First-principles data

- ScZr4N (C2/c, monoclinic): r2SCAN meta-GGA quadrupole coupling size (N) 0.282 MHz, highest NQR line (N) 0.244 MHz
- monoclinic NiCo2Se4 (C2/m): r2SCAN meta-GGA quadrupole coupling size (Co) 13.7 MHz, highest NQR line (Co) 2.85 MHz
- LiCu2O3 (Pmmn, orthorhombic): r2SCAN meta-GGA quadrupole coupling size (Cu) 45.8 MHz, highest NQR line (Cu) 23.0 MHz
- BaLa(BO3)2 (R-3, rhombohedral): r2SCAN meta-GGA quadrupole coupling size (La) 37.4 MHz, highest NQR line (La) 8.02 MHz, field gradient Vzz (B) 2.66 ×10²¹ V/m², field gradient's asymmetry (B) 0.00, quadrupole coupling size (B) 2.61 MHz, highest NQR line (B) 1.31 MHz
- Pb2Pd(SeO3)2Cl2 (P21/c): r2SCAN meta-GGA quadrupole coupling size (Cl) 29.0 MHz, highest NQR line (Cl) 14.5 MHz
- Ta4ZnB (P4/mcc, tetragonal): r2SCAN meta-GGA quadrupole coupling size (Zn) 3.81 MHz, highest NQR line (Zn) 1.14 MHz, field gradient Vzz (B) 1.17 ×10²¹ V/m², field gradient's asymmetry (B) 0.00, quadrupole coupling size (B) 1.15 MHz, highest NQR line (B) 0.575 MHz
- CsK2LaI6 (R3, rhombohedral): r²SCAN+rVV10 quadrupole coupling size (La) 10.6 MHz, highest NQR line (La) 2.27 MHz
- KZnBr3·2H2O (P2_1/c, monoclinic): r2SCAN meta-GGA quadrupole coupling size (Zn) 4.60 MHz, highest NQR line (Zn) 1.22 MHz
- HgC4N2H4Br2 (C2/m, monoclinic): r²SCAN+rVV10 quadrupole coupling size (Br) 144 MHz, highest NQR line (Br) 72.7 MHz
- MnSiON (Pca2_1, orthorhombic): r2SCAN meta-GGA quadrupole coupling size (N) 1.24 MHz, highest NQR line (N) 1.06 MHz
- CaLaAuTe3 (C2/m): r²SCAN+rVV10 quadrupole coupling size (La) 11.4 MHz, highest NQR line (La) 2.41 MHz
- BiCoS (P2_13, cubic): r2SCAN meta-GGA quadrupole coupling size (Co) 16.7 MHz, highest NQR line (Co) 3.59 MHz, field gradient Vzz (S) 1.11 ×10²¹ V/m², field gradient's asymmetry (S) 0.00, quadrupole coupling size (S) 1.86 MHz, highest NQR line (S) 0.928 MHz
- Ni2CuAl (I4/mmm): r2SCAN meta-GGA quadrupole coupling size (Cu) 8.92 MHz, highest NQR line (Cu) 4.46 MHz, field gradient Vzz (Al) -0.44 ×10²¹ V/m², field gradient's asymmetry (Al) 0.00, quadrupole coupling size (Al) 1.56 MHz, highest NQR line (Al) 0.469 MHz
- Li2EuGeSeS3 (Cm, monoclinic): r2SCAN meta-GGA quadrupole coupling size (Eu) 47.4 MHz, highest NQR line (Eu) 13.5 MHz, field gradient Vzz (Ge) 1.18 ×10²¹ V/m², field gradient's asymmetry (Ge) 0.62, quadrupole coupling size (Ge) 5.57 MHz, highest NQR line (Ge) 0.899 MHz
- CuCo2Cl6 (C2/c): r²SCAN+U+rVV10 quadrupole coupling size (Co) 25.9 MHz, highest NQR line (Co) 5.52 MHz
- Cs2NaGeSb2 (Ibam, orthorhombic): r²SCAN+rVV10 quadrupole coupling size (Na) 2.13 MHz, highest NQR line (Na) 1.06 MHz, field gradient Vzz (Ge) -0.92 ×10²¹ V/m², field gradient's asymmetry (Ge) 0.67, quadrupole coupling size (Ge) 4.35 MHz, highest NQR line (Ge) 0.698 MHz
- C10H10Br2Cl4N2O2U (C2/m): r²SCAN+rVV10 quadrupole coupling size (Br) 583 MHz, highest NQR line (Br) 294 MHz
- Na2Co2(C2O4)3·2H2O (P2_1/c, monoclinic): r²SCAN+U+rVV10 quadrupole coupling size (Co) 106 MHz, highest NQR line (Co) 22.7 MHz
- TlAg2NiF8 (P2/m, monoclinic): r²SCAN+U quadrupole coupling size (Ni) 11.5 MHz, highest NQR line (Ni) 5.74 MHz
- CaMg6MnO8 (P4/mmm, tetragonal): r²SCAN+U quadrupole coupling size (Mn) 13.4 MHz, highest NQR line (Mn) 4.02 MHz
- Ba2ZnF7 (C2/c, monoclinic): r2SCAN meta-GGA quadrupole coupling size (Zn) 2.88 MHz, highest NQR line (Zn) 0.777 MHz
- VCrIr6 (P-6m2, hexagonal): r2SCAN meta-GGA quadrupole coupling size (Cr) 2.96 MHz, highest NQR line (Cr) 1.48 MHz
- VFe3Ga (Cmcm, orthorhombic): r2SCAN meta-GGA quadrupole coupling size (Ga) 0.852 MHz, highest NQR line (Ga) 0.434 MHz
- CsKO (R3m, rhombohedral): r²SCAN+rVV10 quadrupole coupling size (K) 7.53 MHz, highest NQR line (K) 3.77 MHz, field gradient Vzz (O) 2.09 ×10²¹ V/m², field gradient's asymmetry (O) 0.00, quadrupole coupling size (O) 1.29 MHz, highest NQR line (O) 0.388 MHz
- CsAg2VSe4 (Ama2): r²SCAN+rVV10 quadrupole coupling size (V) 1.63 MHz, highest NQR line (V) 0.315 MHz
- BaCoRuAs2 (I-4m2): r2SCAN meta-GGA quadrupole coupling size (Co) 12.1 MHz, highest NQR line (Co) 2.59 MHz, field gradient Vzz (Ru) 1.37 ×10²¹ V/m², field gradient's asymmetry (Ru) 0.00, quadrupole coupling size (Ru) 15.2 MHz, highest NQR line (Ru) 4.56 MHz
- EuHfGe2O7 (C2): r2SCAN meta-GGA quadrupole coupling size (Hf) 1309 MHz, highest NQR line (Hf) 279 MHz, field gradient Vzz (Ge) 5.96 ×10²¹ V/m², field gradient's asymmetry (Ge) 0.84, quadrupole coupling size (Ge) 28.3 MHz, highest NQR line (Ge) 4.43 MHz
- LiZnPS4 (I-4, tetragonal): r2SCAN meta-GGA quadrupole coupling size (S) 31.4 MHz, highest NQR line (S) 16.1 MHz
- RbLiMoCl6 (C2, monoclinic): r²SCAN+U+rVV10 quadrupole coupling size (Li) 0.033 MHz, highest NQR line (Li) 0.017 MHz, field gradient Vzz (Mo) -14.8 ×10²¹ V/m², field gradient's asymmetry (Mo) 0.04, quadrupole coupling size (Mo) 7.86 MHz, highest NQR line (Mo) 2.36 MHz
- SrCuAuGe2 (I-4m2): r2SCAN meta-GGA quadrupole coupling size (Cu) 1.18 MHz, highest NQR line (Cu) 0.592 MHz, field gradient Vzz (Ge) 5.31 ×10²¹ V/m², field gradient's asymmetry (Ge) 0.70, quadrupole coupling size (Ge) 25.2 MHz, highest NQR line (Ge) 4.02 MHz
- Cu6TaVSe8 (P-4m2, tetragonal): r2SCAN meta-GGA quadrupole coupling size (V) 0.307 MHz, highest NQR line (V) 0.066 MHz
- NaCuZrS3 (Cmcm, orthorhombic): r2SCAN meta-GGA quadrupole coupling size (Cu) 3.19 MHz, highest NQR line (Cu) 1.71 MHz, field gradient Vzz (Zr) 4.02 ×10²¹ V/m², field gradient's asymmetry (Zr) 0.05, quadrupole coupling size (Zr) 17.1 MHz, highest NQR line (Zr) 5.13 MHz